First-principles data

With DFT (r2SCAN), we obtain for YLiS2 (P2/m) a D_calc of 2.998 g/cc, a mean distance to the closest neighbouring atom of 2.522 Å, a length of lattice vector a of 6.579 Å, a lattice parameter b of 3.939 Å, a cell length c of 6.861 Å and a ∠(a, c) of the conventional cell of 94.62 degrees.